First-principles data

Sc2MgGa2 in P4/mbm, (201) surface, ending in Ga over Sc
functional: r²SCAN
work function: 4.03 eV

(100) Ga3RuY surface in Pm-3m, #221, Y2RuGa termination above 4 Ga
functional: r²SCAN
work function: 3.32 eV

RuPt5 in P4/mmm, (101) surface, 8.0 Å film
functional: PBEsol
work function: 5.43 eV

ScGe2 (scandium digermanide) in Cmcm, #63, (021) facet
functional: r²SCAN
work function: 4.70 eV